According to GGA-PBE, hexagonal Zr4AlSn [P-6m2] has a unit cell volume (Z = 1) of 130.0 Å³. According to r2SCAN+rVV10, triclinic C20H40CoN4O12 [P-1] has a unit cell volume (77 atoms) of 663.7 Å³. At the r2SCAN+D3(BJ) level, trigonal NbPt2Se3Te3 [P3m1] shows a unit cell volume (Z = 1) of 216.0 Å³ and a volume per atom of 24.00 Å³. At the PBE+U level, orthorhombic SrCoGeO4 [Pnma] shows a unit cell volume (Z = 4) of 406.6 Å³. At the r²SCAN level, orthorhombic MgZnHgTe3 [Imm2] shows a unit cell volume of 390.4 Å³ and a number of formula units Z of 2. At the AM05 level, trigonal In3PAs2 [P3m1] shows a unit cell volume (6 atoms) of 164.6 Å³ and a volume per atom of 27.44 Å³. At the r²SCAN level, cubic Pb2SnTiO6 [Fm-3m] shows a unit cell volume of 514.1 Å³, a number of atoms in the cell of 40 and a volume per atom of 12.85 Å³. According to r²SCAN, Re5CoN2 [Pmm2] has a unit cell volume of 94.16 Å³ and a number of atoms in the cell of 8. According to r2SCAN+U, orthorhombic CaBiFeO4 [Pmc2_1] has a unit cell volume (Z = 4) of 376.9 Å³ and a volume per atom of 13.46 Å³. At the r2SCAN+SOC level, rhombohedral ZrTiV3Ir [R3m] shows a unit cell volume (hexagonal axes) of 282.4 Å³ and a number of formula units Z of 3. At the r²SCAN level, trigonal Pm8Al3N6 [P-3m1] shows a unit cell volume of 1266 Å³ and a number of formula units Z of 4. At the r²SCAN level, monoclinic Pb2OF4 [C2/c] shows a unit cell volume of 514.4 Å³ and a number of atoms in the cell of 28. At the rev-vdW-DF2 level, monoclinic In2Sb2S3Te3 [P2/m] shows a unit cell volume of 274.8 Å³ and a number of atoms in the cell of 10. According to DFT-LDA, cubic Na [Im-3m] has a unit cell volume (2 atoms) of 66.43 Å³. According to GGA-PBEsol, trigonal CsTlTaCl6 [P3m1] has a unit cell volume (Z = 1) of 253.3 Å³. At the rev-vdW-DF2 level, monoclinic NbOBrI2 [C2/m] shows a unit cell volume (Z = 4) of 582.9 Å³ and a volume per atom of 29.15 Å³. At the r²SCAN level, Lu3HfPt4Sn4 [P-62m] shows a unit cell volume (Z = 3) of 740.5 Å³ and a volume per atom of 20.57 Å³. At the rev-vdW-DF2 level, monoclinic Ba2GaSe4 [P2_1/c] shows a unit cell volume (56 atoms) of 1702 Å³. At the r²SCAN level, SrCaZn2 [Pmmn] shows a unit cell volume (8 atoms) of 230.6 Å³. According to r2SCAN+U, monoclinic Li3MnNbO6 [C2] has a unit cell volume of 215.6 Å³, a number of formula units Z of 2 and a volume per atom of 9.800 Å³. At the r²SCAN level, tetragonal CuCd2GaTe4 [I-4] shows a unit cell volume (16 atoms) of 496.6 Å³. At the r²SCAN level, tetragonal LaOCl [P4/nmm] shows a unit cell volume (6 atoms) of 117.7 Å³. At the r2SCAN+D3(BJ) level, tetragonal CSe2 [P4_2/mnm] shows a unit cell volume of 184.1 Å³ and a number of formula units Z of 2. According to PET-OMat-S (machine-learned potential), MgHg3SeTe2S [Pm] has a unit cell volume of 256.1 Å³ and a number of formula units Z of 1.